Crystal  Space group  Case  Theory  Remark  Result
Hg2SiTe4  I-42m  -  DD-RSH-CAM  -  theoretical Eg^dir 1.391 eV
RbSb2  C2/m  electrons  r²SCAN + SOC  The undoped crystal's own electrons and holes change the coefficient by 10 μV/K or more up to 10¹⁸ per cm³ at 600 K and up to 10¹⁹ at 900 K, and the second set's often at heavier doping and lower temperature too. Those values hang on the gap, and on giving electrons and holes the same relaxation time. r2SCAN usually makes a gap too narrow. HSE06 gives these bands a gap of 0.83 eV  absolute Seebeck coefficient S(T = 300 K) at doping level N = 1e+18 cm⁻³ -458 uV/K; absolute Seebeck coefficient S(T = 300 K) at doping level N = 1e+19 cm⁻³ -278 uV/K; absolute Seebeck coefficient S(T = 300 K) at doping level N = 1e+20 cm⁻³ -143 uV/K; absolute Seebeck coefficient S(T = 300 K) at doping level N = 1e+21 cm⁻³ -54 uV/K
CaGa2As2  R-3m  at 300 K  r2SCAN  -  100 × F_cubic/F_harmonic at classical thermal displacements 19; Γ_4ph as a percentage of Γ_total for heat-carrying phonons 7; off-diagonal contribution to lattice thermal conductivity in percent 2
Ni6GeAs  P4/mmm  -  r2SCAN  -  shear modulus μ 86.2 GPa; Young's modulus 228 GPa; Poisson's ratio ν 0.32; theoretical density 9.35 g/cm^3; inverse volume compressibility 210 GPa; A^U 0.11
AgMnI4  I-4  -  r²SCAN+U+rVV10  -  minimum Mn–I interatomic distance 2.68 Å; minimum Ag–I interatomic distance 2.78 Å
Sr3LaMn4O10  Pm  -  r²SCAN+U  -  average Bader volume of Sr 15.7 Å³; average Bader volume of La 17.3 Å³; average Bader volume of Mn 9.6 Å³; average Bader volume of O 12.9 Å³
Mg4SnGe  R-3m  -  r2SCAN  -  Mg root mean square displacement (1D RMSD) at 298 K 0.107 Å; Sn root mean square displacement (1D RMSD) at 298 K 0.093 Å; Ge root mean square displacement (1D RMSD) at 298 K 0.092 Å
Y3In3TiSe8  R-3m  -  r²SCAN+rVV10  -  ε1 at 633 nm 7.7; imaginary part of the dielectric function at 633 nm 3.2
Ra4AmO5  I4  -  r2SCAN  -  average net Bader charge per Ra atom 1.47 e; average net Bader charge per Am atom 1.55 e; average net Bader charge per O atom -1.49 e
Pd7AuGe  Imm2  -  r2SCAN  -  smallest principal plasma frequency 4.74 eV; largest plasma energy ħω_p along any direction 5.04 eV; Drude plasma frequency for E ∥ a 5.04 eV; ωp,b 4.75 eV; ωp (E ∥ c) 4.74 eV; √⟨v_F²⟩ 3.82 10⁵ m/s
CaScPd2As2  P-3m1  -  RPA@r²SCAN  doubtful: it includes the strain energy of another functional's geometry  formation energy per atom -1.03 eV per atom
monoclinic zirconia  P21/c  lanthanum-on-zirconium substitution paired with an interstitial fluorine atom  HSE06  La_Zr–F_i(+1) can rearrange into a lower defect; the host may rearrange around La_Zr–F_i(+1); a lower state of La_Zr–F_i(+1) may be missing  total spin moment for q = +1 1 μ_B
ZrAsO4  Cm  -  HSE06  -  optical dielectric constant 3.49; RI 1.87; double refraction 0.144; electronic zero-frequency reflectivity R(0) 0.091; high-frequency polarizability α∞ 9.66 Å³ per formula unit
MoFe2GaN  P4/mmm  -  r2SCAN  -  average Bader volume of Mo 14.3 Å³; average Bader volume of Fe 11.0 Å³; average Bader volume of Ga 14.8 Å³; average Bader volume of N 8.2 Å³
Pb4MgSeS4  I4/m  -  r2SCAN  -  CBM effective mass 0.25 mₑ
La3Cu3As4  I-43d  -  HSE06  -  theoretical bandgap energy 0.91 eV